crystal & space group & method & remark & total magnetic moment [μB per formula unit] \\
\hline
sodium calcium nitride NaCaN₄ & No. 141 & PBEsol & - & 0.00 \\
titanium telluride Ti₇Te & No. 225 & PBEsol & - & 0.00 \\
lutetium chromium boride LuCrB₄ & No. 55 & r2SCAN & - & 0.00 \\
olivine LiNiAsO₄ & - & r2SCAN & - & 0.00 \\
calcium lanthanum iron oxide Ca₂La₃Fe₃O₁₂ & No. 1 & r2SCAN & - & 0.00 \\
VSn₃SSe₇ & No. 8 & HSE06+D3(BJ) & another spin order may be lower & 1.05 \\
thallium mercury tin telluride Tl₂HgSnTe₄ & No. 121 & r2SCANh & - & 0.00 \\
CoNiAgIr & Pmm2 & MS-PBEl & another spin order may be lower & 3.38 \\
Dy₃CuSiSe₇ & No. 173 & r2SCAN+rVV10 & 4f moments left out & 0.00 \\
lead manganese oxide Pb₂Mn₃O₈ & No. 12 & r2SCAN+U & - & 9.00 \\
NdNiB₅O₁₀ & No. 14 & r2SCAN & 4f moments left out; the magnetic order is undecided & 2.00 \\
hexagonal BaCl₂ & - & r2SCAN & - & 0.00 \\
YCrO4 & I41/amd & PBE & - & 1.00 \\
lanthanum nickel germanide La₄NiGe₃ & No. 25 & r2SCAN & - & 0.00 \\
barium copper selenide BaCu₄Se₃ & No. 63 & r2SCAN & - & 0.00 \\
nickel rhodium hydride NiRhH₂ & No. 166 & r2SCAN & - & 0.00 \\
cesium rubidium lithium chloride CsRb₂LiCl₄ & No. 123 & r2SCAN+rVV10 & - & 0.00 \\
Fe-Ni compound FeNi₈ & No. 139 & r2SCAN & - & 8.62 \\
CsRbSe & R-3 & PBE & - & 0.00 \\
Fe5S8 & P2 & r2SCAN+rVV10 & - & 3.80 \\
AuGeTe & No. 164 & r2SCAN+D4 & - & 0.00 \\
VAsCl & No. 156 & MS2 & another spin order may be lower & 0.89 \\
aluminum ruthenium oxide Al₃₁RuO₄₈ & No. 146 & r2SCAN & the magnetic order is undecided & 1.00 \\
TiTa₂CN₂ & No. 187 & r2SCAN & another spin order may be lower & 1.45 \\
calcium lead mercury chloride CaPbHg₆Cl₁₈ & No. 5 & HSE06+D3 & - & 0.00 \\
cesium indium arsenide Cs₂In₃As & No. 191 & r2SCAN+rVV10 & - & 0.00 \\
cesium rubidium vanadium telluride CsRb₂VTe₄ & No. 62 & r2SCAN+rVV10 & - & 0.00 \\
vanadium tantalum oxide VTaO₄ & No. 166 & PBE & another spin order may be lower & 2.00 \\
Ca₂Mg₃CdNiS₇ & No. 166 & r2SCAN & - & 0.00 \\
pyrochlore Gd₂Mo₂O₇ & - & WC & - & 18.00 \\
molybdenum chromium germanide Mo₃Cr₃Ge₂ & No. 25 & r2SCAN & - & 0.95 \\
Ge₅OSe₄ & No. 11 & r2SCAN+rVV10 & - & 0.00 \\